Calculated properties

1. NiO in Fm-3m, start: HSE06: spin-polarised G₀W₀@HSE06 energy of the lowest unoccupied d state relative to the CBM (G0W0 on HSE06) 0.52 eV
2. Ti$_{4}$MoAu$_{3}$ in P4/mmm, No. 123: r2SCAN meta-GGA ρ 10.9 g cm⁻³
3. SrZnSi in P$\bar{6}$m2, No. 187: r2SCAN meta-GGA ρλ along the worst axis 51.8 ×10⁻¹⁶ Ω m²
4. InGa3BP5 in R3m, -2.25% biaxial strain in the (11-20) plane, other dimensions held: HSE06 hybrid DFT computed smallest direct gap 0.914 eV, E$_{strained}$ − E$_{unstrained}$ 15.35 meV atom⁻¹, mean in-plane stress (negative in compression) -5.771 GPa
5. LaCoF5 in C2/c: r2SCAN+U shifted to the HSE06 gap long-wavelength refractive index 1.49, electronic dielectric constant 2.22, real part of the complex refractive index at 589 nm 1.50, birefringence in the long-wavelength limit 0.024, optical birefringence at 589 nm 0.026, Abbe number (ν$_{d}$) 72
6. BaGe$_{2}$P$_{2}$ in P4$_{2}$mc, No. 105, hole carriers: HSE06 + SOC thermopower S with 1e+18 carriers/cm³ at 600 K 452 μV K⁻¹, thermopower S with 1e+19 carriers/cm³ at 600 K 260 μV K⁻¹, thermopower S with 1e+20 carriers/cm³ at 600 K 112 μV K⁻¹, thermopower S with 1e+21 carriers/cm³ at 600 K 70 μV K⁻¹
7. zircon-type SmAsO$_{4}$: HSE06 hybrid DFT electronic dielectric constant 3.21, refraction index 1.79, birefringence 0.108, electronic zero-frequency reflectivity R(0) 0.081, clamped-ion polarisability 8.40 Å³ per formula unit
8. Ag4Zn in C2/m: r2SCAN meta-GGA average volume per atom 16.6 Å3/atom